compound, space group, system, functional, remark, result
alpha-PbO, P4/nmm, "Ag substituting for Pb, 6.25% Ag", r²SCAN+D3(BJ), -, lattice constant a 4.010 Å; lattice constant c 4.973 Å; mean distance from the doped site to its 4 nearest neighbours 2.122 Å; change in volume per atom -0.248 %
AgNiSn, P4/nmm, -, WC, -, theoretical band gap 0.00 eV
NaInSe2, P-6m2, -, LDA, -, formation energy -0.52 eV per atom
Ca3SiO5, P63mc, electrons, HSE06+SOC, -, Seebeck coefficient at 900 K (doping 1e+18 per cm³) -545 μV/K; Seebeck coefficient at 900 K (doping 1e+19 per cm³) -348 μV/K; Seebeck coefficient at 900 K (doping 1e+20 per cm³) -165 μV/K
K2Cr2HAsO10, P32, -, r²SCAN, -, hole mass (in the ab plane) 28 m_e
ScAl3N4, Amm2, +2% biaxial strain in the (010) plane, r²SCAN, without LO-TO splitting, highest zone-center phonon frequency 725 cm⁻¹
orthorhombic Na2TlBO3, Pmmn, -, HSE06, -, theoretical least direct gap 3.71 eV; theoretical band gap with spin-orbit coupling 3.50 eV; theoretical least direct gap with spin-orbit coupling 3.50 eV
tetragonal La2AuAl7, P-4m2, -, MACE-MPA-0 (machine-learned potential), -, elastic constant C44 29.38 GPa; Poisson's ratio (Hill average) 0.319; longitudinal speed of sound in a polycrystal 4.914 km/s; transverse speed of sound in a polycrystal 2.534 km/s; elastic Debye temperature 307.1 K
orthorhombic CaBi2O4, Imma, -, r²SCAN+SOC, -, undoped conductivity over relaxation time (900 K) 0.00099 ×10¹⁸ per Ω m s
YSbSe3, P21/m, "F on Se's site, site 2e at 0.1 0.25 0.66", r²SCAN+rVV10 with HSE06 band edges, -, transition level above valence band (+1/0) 0.79 eV; transition level below conduction band (+1/0) 0.54 eV
monoclinic Hf2TiPd4P4, Pm, -, PET-OMAD-S (machine-learned potential), -, formation energy -0.98 eV per atom
rhombohedral LaZnPS, R-3m, "(11-20) surface, 4.3 Å thick film", HISS, -, surface electron affinity 2.55 eV
RbK2PdF6, P21/c, -, r²SCAN shifted to the HSE06 gap, -, onset of direct absorption at 1 per μm 2.92 eV; theoretical onset above band gap 0.11 eV; onset of direct absorption at 10 per μm 5.84 eV; direct absorption at 589 nm 0.00 per μm; efficiency of an ideal solar cell 0.5 μm thick by direct absorption 1.0 %
β1-potassium hexafluorouranate(IV), -, -, r²SCAN, -, largest spin moment on one atom 1.944 μB
Nb3Rh on O-terminated diamond(111), -, -, r²SCAN, -, interface energy -4.17 J/m²
monoclinic Na2Zn(SO4)2·4H2O, P2_1/c, -, r²SCAN, -, elastic constant (C46) -4.3 GPa
orthorhombic KCuHfSe2S, Cmcm, -, r²SCAN, -, distance to the next valence band 0.32 eV
triclinic C11H11ClN2O3, P-1, -, r²SCAN+rVV10, -, bulk modulus 15 GPa
In2PAs, Pm, +1.6% biaxial strain in the (001) plane, r²SCAN, -, "energy relative to the unstrained cell 5.618 meV/atom; mean in-plane stress, positive in tension 2.027 GPa"
hexagonal ZrTiSbP, P6_3mc, -, r²SCAN, -, field gradient Vzz (P) 0.71 ×10²¹ V/m²; field gradient's asymmetry (P) 0.00
monoclinic Ge2SiSe6, C2/c, -, r²SCAN+rVV10, without LO-TO splitting, highest zone-center phonon frequency 472 cm⁻¹
cubic CsKS, F-43m, -, HSE06+BSE, -, binding energy of the lowest direct exciton 0.662 eV; energy of the lowest bright exciton 2.739 eV; refractive index at 589 nm with excitons 2.212
tetragonal Rh4Ti3Te4, I-42m, -, r²SCAN+rVV10, -, formation energy -0.82 eV per atom
tetragonal BiCu2InSe4, I-42m, -, r²SCAN shifted to the HSE06 gap+SOC, -, refractive index at long wavelengths 3.30; electronic permittivity 10.9; refractive index at 589 nm 3.37; birefringence at long wavelengths 0.096; birefringence at 589 nm 0.651; onset of direct absorption at 1 per μm 1.25 eV
tetragonal BiZnO2F, P4mm, -, r²SCAN+rVV10, -, highest phonon frequency 622 cm-1; highest longitudinal phonon frequency at gamma 556 cm-1; mean phonon frequency 273 cm-1; Debye temperature of the mean phonon frequency 524 K; widest phonon gap 0 cm-1; zero point energy 50.8 meV/atom
K3DyAs2S8, C2/c, -, r²SCAN+rVV10, -, elastic constant (C46) 0.3 GPa
orthorhombic lead sulfate, Pnma, -, r²SCAN, -, mean Bader charge (Pb) 1.60 e; mean Bader charge (S) 4.06 e; mean Bader charge (O) -1.41 e
rhombohedral VHSe2, R3m, -, HSE06, -, theoretical least direct gap 2.37 eV; theoretical band gap with spin-orbit coupling 1.39 eV
cubic HfMnRuPt, F-43m, -, r²SCAN, -, formation energy -0.73 eV per atom
cubic YScRhPd, F-43m, -, r²SCAN, -, interband ε2 (3 eV) 7.9; interband ε2 (5 eV) 11
Pd9SnSb2, P4/mmm, -, r²SCAN, -, nearest neighbours (Pd–Pd) 2.83 Å; nearest neighbours (Pd–Sb) 2.83 Å; nearest neighbours (Pd–Sn) 2.83 Å
LaScZn4, P6/mmm, -, LDA, -, formation energy -0.37 eV per atom